Computed values

| Formula | Space group | Case | Method | Result |
|---|---|---|---|---|
| Rb4Al5In | Imm2, no. 44 | (001)-plane biaxial strain: +2%, cell clamped out of plane | HSE06 | calculated Eg 0.39 eV |
| CsScGeCl6 | P312, no. 149 | - | r2SCAN+rVV10 shifted to the HSE06 gap | direct-transition absorption onset at α = 1 × 10⁴ cm⁻¹ 4.38 eV; calculated onset energy in excess of the band gap Eg 0.00 eV; direct-transition absorption onset at α = 10 × 10⁴ cm⁻¹ 4.38 eV; α_direct at λ = 589 nm 0.00 per μm; theoretical maximum power conversion efficiency of a 0.5 μm thick solar cell from direct absorption 0.0 % |